- TaNi₃Pd₂ in Cmmm: r²SCAN net magnetic moment 0.00 μB/formula unit
- CrMnO₄ in Cmcm: HSE (remark: not the ground state) net magnetic moment 5.00 μB/formula unit
- NaHgSb in Pnma: r2SCAN+rVV10 net magnetic moment 0.00 μB/formula unit
- hP12-tungsten diboride in P6₃/mmc: r²SCAN net magnetic moment 0.00 μB/formula unit
- orthorhombic zinc tin nitride in Pna2₁: r2SCAN+rVV10 net magnetic moment 0.00 μB/formula unit
- Ta₄B₃C in Cmcm: GGA-PBE net magnetic moment 0.00 μB/formula unit
- Ba₂TeI₂ in R-3m: HSE06+D3 net magnetic moment 0.00 μB/formula unit
- NbWS₄ in Pm: r2SCAN+rVV10 net magnetic moment 0.00 μB/formula unit